Computed values

orthorhombic N4Th2Ti (space group Cmce) by HSE -> theoretical E_g (direct) 1.19 eV, theoretical band gap including spin-orbit coupling 1.10 eV, theoretical E_g^dir (with SOC) 1.10 eV